Computed values

r2SCAN run on Ti₄IrN₂ [Cmcm, no. 63] finished: electric field gradient (EFG) Vzz at nitrogen nuclei = -0.08 ×10²¹ V/m², EFG asymmetry parameter η at the N site = 0.30, N quadrupolar coupling magnitude = 0.042 MHz, max. NQR freq. (N) = 0.034 MHz
r²SCAN+U run on CaNiO₃ [P6₃mc, no. 186] finished: Δa/a (%) per 1% ΔV/V = 0.38, per cent change in c-axis length for a unit-cell volume change of 1 per cent = 0.23